DFT results

LDA+U run on FNiPSn (space group P4/mmm, #123) finished: volume of the conventional unit cell (Z = 1) = 65.29 Å³
r²SCAN run on BHf4N4Zr (space group I4/m, #87) finished: unit cell volume = 241.4 Å³, number of formula units Z = 2
rev-vdW-DF2 run on HfH2Te2 (space group C2/m) finished: volume of the conventional unit cell (Z = 2) = 251.4 Å³
r²SCAN run on C2SiTa (space group P63mc, #186) finished: volume of the conventional unit cell (Z = 2) = 98.45 Å³, volume per atom = 12.31 Å³
MACE-MPA-0 (machine-learned potential) run on C15 LaNi2 (space group Fd-3m) finished: unit cell volume (24 atoms) = 397.5 Å³, volume per atom = 16.56 Å³
PBEsol run on niobium vanadium molybdenum oxide Nb2VMoO6 (space group R3, #146) finished: cell volume (hexagonal axes) = 320.4 Å³, number of atoms in the cell = 30, volume per atom = 10.68 Å³
r²SCAN run on Mg2NbN3 (space group C2/c) finished: volume of the unit cell (Z = 4) = 293.5 Å³
r²SCAN run on gadolinium yttrium carbide GdYC4 (space group Cmmm, #65) finished: volume of the unit cell = 171.8 Å³, number of atoms in the cell = 12
r2SCAN+rVV10 run on sodium nitride NaN4 (space group I41/amd, #141) finished: volume of the unit cell (Z = 4) = 280.0 Å³
r2SCAN+rVV10 run on Ni2MnSe3 (space group P63/mcm) finished: cell volume = 205.2 Å³, number of atoms in the cell = 12, volume per atom = 17.10 Å³
r²SCAN run on zirconium tantalum germanide Zr2Ta3Ge4 (space group P21/c, #14) finished: unit cell volume (18 atoms) = 313.2 Å³
PBE run on nickel phosphide Ni5P (space group P4/mcc, #124) finished: conventional cell volume (12 atoms) = 136.4 Å³
r²SCAN run on spinel GeN4Si2 finished: unit-cell volume (Z = 8) = 493.4 Å³
r²SCAN run on Mo2Fe3Si (space group P4332) finished: unit cell volume = 306.2 Å³, number of formula units Z = 4
HSE06 run on Cd2Se3Te2Zn3 (space group R3m, #160) finished: unit cell volume (hexagonal axes) = 833.2 Å³, number of formula units Z = 3, volume per atom = 27.77 Å³
r2SCAN+rVV10 run on Y2SbTe (space group P4/mmm) finished: volume of the conventional unit cell (4 atoms) = 116.7 Å³, volume per atom = 29.18 Å³
PBEsol run on YNiGe (space group Pnma) finished: conventional cell volume (Z = 4) = 205.9 Å³, volume per atom = 17.16 Å³
PET-OMat-S (machine-learned potential) run on Sc3HfC2S2 (space group P3m1) finished: unit cell volume = 122.1 Å³, number of formula units Z = 1
r²SCAN run on lanthanum hafnium arsenide La4HfAs5 (space group I4, #79) finished: unit-cell volume = 549.4 Å³, number of formula units Z = 2, volume per atom = 27.47 Å³
mBEEF run on Ti-Mo-Ru-Ni compound TiMoRu3Ni3 (space group P4mm, #99) finished: cell volume (8 atoms) = 101.4 Å³
r²SCAN run on TaWMo3 (space group Cm) finished: cell volume V = 161.5 Å³, number of atoms in the cell = 10
r²SCAN run on hafnium cobalt boride Hf2Co21B6 (space group Fm-3m, #225) finished: conventional cell volume = 1166 Å³, number of formula units Z = 4
r²SCAN run on strontium copper telluride SrCu2Te2 (space group Pnma, #62) finished: unit cell volume (20 atoms) = 492.0 Å³
MACE-MPA-0+D3(BJ) (machine-learned potential) run on Bi4S3Te3 (space group R3m, #160) finished: unit cell volume (hexagonal axes) = 886.9 Å³, number of formula units Z = 3, volume per atom = 29.56 Å³